{"formula": "Hf2CSe", "sg": "P63/mmc", "xc": "r2SCAN meta-GGA", "conventional cell volume (Z = 2) [Å³]": 126.2}